Calculated properties

1. monoclinic CdGaBrCl$_{4}$ (space group C2/m, No. 12): r2SCAN+rVV10 electron mass parallel to the b-axis 0.41 m₀, conduction-band effective mass at 2° from the a axis 0.48 m₀, electron m* at 2° relative to the a–b plane normal 0.99 m₀
2. cubic Rh$_{2}$MnGa (space group Fm-3m, No. 225): r²SCAN average energy of a set of vacancies 1.55 eV